Calculated properties

When ordered Zn$_{0.75}$Cd$_{0.25}$S (P6$_3$mc) is calculated with DFT (PBEsol), the volume of the unit cell is 327.8 Å³ and the number of atoms in the cell is 16.

We ran DFT (PBEsol) on Zr2MoRu3Si3 (Amm2) and found that its volume of the unit cell is 269.3 Å³ and its number of formula units Z is 2.

When rock-salt SrTe (Fm$\bar{3}$m) is calculated with DFT (LDA), the volume of the unit cell is 279.1 Å³ and the number of atoms in the cell is 8.

When CdO (cadmium oxide) (P4/nmm) is calculated with DFT (LDA), the volume of the unit cell (4 atoms) is 49.44 Å³.

We ran DFT (r2SCAN) on NH$_4$AgZn$_2$F$_6$ (Pmn2$_1$) and found that its volume of the unit cell (Z = 2) is 262.1 Å³.

We ran r²SCAN+rVV10 on ThSeS (P$\bar{6}$2m) and found that its volume of the unit cell is 211.4 Å³ and its number of formula units Z is 3.

When 1T-GeI$_2$ is calculated with r²SCAN+U+rVV10, the volume of the unit cell (3 atoms) is 106.5 Å³.

When κ-Co3AlC (Pm-3m) is calculated with DFT (PBEsol), the volume of the unit cell is 50.33 Å³ and the number of atoms in the cell is 5.

We ran PW91 on LaCu$_2$ intermetallic (P6/mmm) and found that its volume of the unit cell is 62.93 Å³ and its number of formula units Z is 1.

We ran DFT (PBE) on Cd$_2$SeTe (R$\bar{3}$m) and found that its volume of the unit cell (hexagonal axes) is 316.2 Å³, its number of formula units Z is 3 and its volume per atom is 26.35 Å³.

When K$_2$RuTaO$_6$ (potassium ruthenium tantalum oxide) (P4/mmm) is calculated with DFT (r2SCAN), the volume of the unit cell is 244.4 Å³, the number of formula units Z is 2 and the volume per atom is 12.22 Å³.

We ran rVV10 on CaGe$_2$As$_2$ (C2/m) and found that its volume of the unit cell is 239.3 Å³, its number of formula units Z is 2 and its volume per atom is 23.93 Å³.